crystal  space group  functional  result
Co2Si2Zr  I4/mmm, no. 139  MACE-MPA-0 (machine-learned potential)  unit-cell volume 135.8 Å³; number of atoms in the cell 10
PtZn2Cu  Cmmm  HSE06  unit-cell volume (Z = 2) 110.5 Å³
MgO2Zn  P3m1, no. 156  LDA  unit-cell volume 46.52 Å³; number of formula units Z 1
B8CuO16Tb2  P2_1/c, no. 14  r2SCAN  unit-cell volume 531.4 Å³; number of formula units Z 2
CuNiV  P-6m2, no. 187  HSE06  unit-cell volume 34.99 Å³; number of formula units Z 1; volume per atom 11.66 Å³
CrCo5Ga4  P4/mmm  r2SCAN  unit-cell volume 116.0 Å³; number of formula units Z 1; volume per atom 11.60 Å³
As2Ga3N  P3m1, no. 156  PET-OMAD-S (machine-learned potential)  unit-cell volume (Z = 1) 112.1 Å³; volume per atom 18.69 Å³
Cd2Si2Sr  P-3m1, no. 164  PBE  unit-cell volume (Z = 1) 128.4 Å³